Computed values

Task: estimate the r²SCAN result for RuAlSr2O6 (R-3m, rhombohedral).
Answer: maximum local spin magnetic moment μ_spin within a sphere 1.44 Bohr magnetons

Task: estimate the r²SCAN result for Ta2TiSi2 (P4/mbm, tetragonal) (remark: metallic, and in good metals electrons carry most of the heat).
Answer: κe (Wiedemann–Franz, 300 K) 28 W/m-K, K/μ 1.48, longitudinal elastic wave velocity (vl) 6.23 km/s, S-wave velocity VS 3.71 km/s, average sound speed v_avg 4.11 km/s, Debye temp. 493 K and minimal lattice thermal conductivity (k_min) 1.2 W/m-K

Task: estimate the r²SCAN+U result for a (0 1 0) slab of Ni2Ba2ClF7 (P2_1/m, monoclinic) (outermost layer a half-occupied layer of F, subsurface Ba2Ni2ClF, from the bulk band edges).
Answer: CBM depth below vacuum 2.8 eV

Q: What does r²SCAN give for Hf2RuGa3 (P63/mmc)?
A: The real part of the dielectric function at 633 nm is 2.8 and the Im(ε) at 633 nm is 25.

Q: What does r²SCAN give for CuPdLaGe2 (I-4m2, tetragonal)?
A: The free-carrier plasma frequency is 5.42 eV, the rms electron group velocity at EF is 7.69 ×10⁵ m/s, the ρ0 × λ is 13.3 ×10⁻¹⁶ Ω m², the ħω_p,min is 4.84 eV, the Drude plasma energy (maximum over directions) is 6.43 eV and the resistivity scaling figure of merit ρλ for the best axis is 9.67 ×10⁻¹⁶ Ω m².

Q: What does r²SCAN+rVV10 with HSE06 band edges give for hexagonal InGaO3(0001)/rhombohedral MoS2(0001)?
A: The valence band lineup (InGaO3 measured from MoS2) is -3.83 eV and the conduction band lineup (InGaO3 measured from MoS2) is -1.94 eV.

Task: estimate the r²SCAN+rVV10 result for C12H10CdCl2N2O6 (P2_1/c, monoclinic).
Answer: me* 5.70 m_0

Q: What does r²SCAN with HSE06 band edges give for the point defect Ca_i in Ca3TeO6 (P2_1/c, monoclinic) (remark: further charges may be stable)?
A: The spectral width of the emission at room temperature (h⁺ capture, initial q = 0) is 0.71 eV.

Task: estimate the r²SCAN+U result for La4FeGa3O12 (P-1).
Answer: me* (DOS) 10 m_0, Nc at room temperature 8.3e+20 per cm³, separation between the lowest conduction band and the next one of the same spin 0.04 eV, effective mass of holes 2.1 m_0, hole DOS effective mass 4.2 m_0 and hole effective density of states (Nv) at room temperature 2.2e+20 per cm³

Task: estimate the r²SCAN result for Zn3Pt2Mg (P6/mmm, hexagonal).
Answer: free-carrier plasma frequency 5.25 eV, rms electron group velocity at EF 7.14 ×10⁵ m/s, ρ0 × λ 14.1 ×10⁻¹⁶ Ω m², ħω_p,min 4.08 eV, Drude plasma energy (maximum over directions) 7.03 eV and resistivity scaling figure of merit ρλ for the best axis 9.48 ×10⁻¹⁶ Ω m²

Task: estimate the r²SCAN result for BaB2GeO6 (R-3, rhombohedral) (+0.75% uniaxial strain along [0001]).
Answer: lowest Γ-point phonon frequency excluding acoustic modes (imaginary reported as negative) 103.7 cm⁻¹, mean high-frequency relative permittivity 3.092, static refractive index n(0) averaged over directions 1.758 and birefringence Δn (ne − no) -0.088

Task: estimate the LDA result for AlGa2BSb4 (P-42m, tetragonal).
Answer: B0 65 GPa